Computed values

With r2SCAN meta-GGA, we obtain for In4BSb5 [Imm2] a unit cell volume (20 atoms) of 624.7 Å³.
Calculations on Ge5Se6 [C2/m] with DFT (PBEsol) yield a unit cell volume (22 atoms) of 479.7 Å³.
With HSE06 hybrid DFT, we obtain for ordered Zn0.5Hg0.5O [C2/c] a unit cell volume of 214.7 Å³ and a number of atoms in the cell of 16.
With DFT (PBEsol), we obtain for Ga2AlN3 [Pm] a unit cell volume of 132.9 Å³, a number of atoms in the cell of 12 and a volume per atom of 11.07 Å³.
With r2SCAN meta-GGA, we obtain for La2Pd4CuP3 [P-4m2] a unit cell volume of 178.7 Å³, a number of atoms in the cell of 10 and a volume per atom of 17.87 Å³.
With MACE-MPA-0 (machine-learned potential), we obtain for Cs5AuO2Se [P4/mmm] a unit cell volume (Z = 1) of 350.5 Å³ and a volume per atom of 38.95 Å³.
Calculations on rock-salt InAs [Fm-3m] with r2SCAN+SOC yield a unit cell volume of 183.6 Å³ and a number of atoms in the cell of 8.
Calculations on SmBiW2O9 [Pnma] with revTPSS yield a unit cell volume of 741.5 Å³, a number of atoms in the cell of 52 and a volume per atom of 14.26 Å³.